Simulation summary

* cubic AlP(111)A/trigonal SrMg2As2(0001) interface, fit 2: r2SCAN+rVV10 work of separation 1.27 J/m², shortest distance across 2.62 Å, interface dipole 0.962 eV
* fcc Ni(110)/rhombohedral RbDyO2(10-14) interface: r2SCAN+rVV10 (remark: this method failed a lab check: work of separation) work of separation 1.70 J/m²
* orthorhombic ZrTe5(010)/fcc Au(111) interface: r2SCAN+rVV10 work of separation 0.537 J/m², shortest distance across 2.77 Å, contact potential -0.907 eV
* P-3m1 SrMg2Bi2(10-11) on F-43m SiGe(110): r2SCAN+rVV10 work of separation 0.87 J/m², shortest distance across 2.58 Å, interface dipole -1.46 eV
* Ir(111)/LiNbO3(11−20) (lithium niobate structure): r2SCAN+rVV10 (remark: this method failed a lab check: a work of adhesion's change between two substrates) work of separation 1.34 J/m², work of adhesion (at most twice the metal's surface energy) 1.34 J/m², contact angle 123 degrees
* Os(0001)/HfN(110) (rock salt structure): r2SCAN+rVV10 work of separation 4.08 J/m², work of adhesion (at most twice the metal's surface energy) 4.08 J/m², contact angle 83.1 degrees, spacing 2.34 Å
* tetragonal SrHCl(001)/cubic SrS(100) interface: r2SCAN+rVV10 work of separation 0.738 J/m², shortest distance across 2.83 Å, interface dipole 0.990 eV
* monoclinic MnPS3(001)/6H SiC(0001)B interface: r2SCAN+rVV10 work of separation 0.53 J/m², shortest distance across 2.37 Å, interface dipole -0.73 eV
* cubic SrMg(100)/orthorhombic Cu3Sn(001) interface: r2SCAN+rVV10 work of separation 2.10 J/m², shortest distance across 2.56 Å, contact potential -1.21 eV
* tetragonal HfO2(001)/rhombohedral RbLaSe2(11-20) interface: r2SCAN+rVV10 work of separation 0.94 J/m², shortest distance across 2.34 Å, interface dipole 0.56 eV
* P21/m MoTe2(001) on C2/m As2Te3(001): r2SCAN+rVV10 (remark: this method failed a lab check: work of separation) work of separation 0.27 J/m²
* rock-salt NiO(100)/cubic GaSb(110) interface, fit 2: r2SCAN+rVV10 work of separation 0.461 J/m², shortest distance across 3.01 Å, interface dipole 0.255 eV
* monoclinic Y2SiO5(11-1)/orthorhombic SrCaGe(001) interface: r2SCAN+rVV10 work of separation 1.28 J/m², shortest distance across 2.19 Å, interface dipole -0.991 eV
* cubic LaB6(111)/orthorhombic BaCO3(100) interface: r2SCAN+rVV10 (remark: this method failed a lab check: work of separation) work of separation 0.58 J/m²
* hexagonal SrCuAs(11-20)/trigonal BaMg2Bi2(0001) interface, fit 2: r2SCAN+rVV10 work of separation 0.935 J/m², shortest distance across 2.54 Å, interface dipole -0.206 eV
* cubic Ca(111)/rhombohedral Bi2Te3(0001) interface: r2SCAN+rVV10 (remark: this method failed a lab check: work of separation) work of separation 1.08 J/m²
* orthorhombic Sr2Si(100)/cubic HfO2(111) interface: r2SCAN+rVV10 work of separation 0.70 J/m², shortest distance across 2.48 Å, interface dipole -0.63 eV
* CuPd(110)/C-ended W2C(110) (ζ-Fe2N structure): r2SCAN+rVV10 work of separation 3.25 J/m², work of adhesion (at most twice the metal's surface energy) 3.25 J/m², contact angle 48 degrees, spacing 1.74 Å
* orthorhombic LaCrO3(001)/cubic LaAlO3(110) interface: r2SCAN+rVV10 work of separation 3.87 J/m², shortest distance across 1.89 Å, interface dipole 0.0295 eV
* Ti(0001)/LaScO3(001) (orthorhombic perovskite structure): r2SCAN+rVV10 (remark: this method failed a lab check: a work of adhesion's change between two substrates) work of separation 2.40 J/m², work of adhesion (at most twice the metal's surface energy) 2.40 J/m², contact angle 90 degrees
* hcp Os(10-11)/orthorhombic NiSi(011) interface, fit 4: r2SCAN+rVV10 work of separation 4.57 J/m², shortest distance across 2.28 Å, contact potential 0.699 eV
* Fm-3m Ni(110) on Pm-3m ThRh3(110): r2SCAN+rVV10 work of separation 4.22 J/m², shortest distance across 2.35 Å, contact potential 0.27 eV
* MAX-phase Ti2GaN(0001)/4H SiC(10-10) interface: r2SCAN+rVV10 (remark: this method failed a lab check: work of separation) work of separation 4.66 J/m²
* fcc Co(111)/cubic BaF2(111) interface: r2SCAN+rVV10 (remark: this method failed a lab check: work of separation) work of separation 0.64 J/m²
* orthorhombic PtSi(101)/orthorhombic TaNi3(100) interface: r2SCAN+rVV10 work of separation 3.98 J/m², shortest distance across 2.31 Å, contact potential 0.0912 eV
* Fm-3m LuN(100) on Pna21 ZnGeN2(010): r2SCAN+rVV10 work of separation 1.28 J/m², shortest distance across 1.92 Å, interface dipole -1.44 eV
* trigonal Cs2PtC2(11-20)/cubic BeS(110) interface: r2SCAN+rVV10 work of separation 0.44 J/m², shortest distance across 2.27 Å, interface dipole -2.02 eV
* Fd-3m Ca2Nb2O7(110) on Fm-3m CaF2(110): r2SCAN+rVV10 work of separation 0.972 J/m², shortest distance across 2.07 Å
* Im-3m Li(110) on Pm-3m PrB6(111): r2SCAN+rVV10 work of separation 1.46 J/m², shortest distance across 2.23 Å, contact potential -0.879 eV
* Pnma PbCl2(001) on P21/c La2SiO5(100): r2SCAN+rVV10 work of separation 0.89 J/m², shortest distance across 2.32 Å, interface dipole 1.40 eV
* antifluorite K2Te(110)/cubic ZnSe(110) interface: r2SCAN+rVV10 work of separation 0.500 J/m², shortest distance across 2.72 Å, interface dipole -2.22 eV
* cubic SrMnO3(111)/palmierite-type Ba3P2O8(0001) interface: r2SCAN+rVV10 work of separation 1.09 J/m², shortest distance across 2.64 Å, interface dipole 0.38 eV